Calculated properties

tetragonal In2CuAsS2 (space group I-4m2) | r2SCAN+rVV10 | cell volume V (12 atoms) 278.9 Å³ | volume per atom 23.24 Å³